DFT results

Calculations on RbBiCrCl6 in No. 5 with HSE06 yield a computed minimum direct band gap of 3.20 eV and a computed band gap in the presence of spin-orbit coupling of 2.97 eV. With HSE06, we obtain for KNa2IrO4 in I-4 a computed minimum direct band gap of 1.47 eV. With HSE06, we obtain for Ca3ReH7 in No. 194 a computed minimum direct band gap of 2.36 eV, a computed band gap in the presence of spin-orbit coupling of 2.18 eV and a computed SOC-corrected minimum direct gap of 2.22 eV. With r2SCAN+U, we obtain for Na2FeO3 in No. 2 a computed minimum direct band gap of 1.32 eV.